Calculated properties

L13 CuPt3, S at an interstitial site | r2SCAN | binding energy of a single interstitial S atom: -2.14 eV | lattice volume expansion due to a single sulfur interstitial: 15.8 Å^3 | S-induced change in net cell magnetic moment (one atom added): 0.00 μB
Mg2As2O7·2H2O (P21/c), interstitial S | r2SCAN (remark: with the framework broken) | binding energy of a single interstitial S atom: -2.29 eV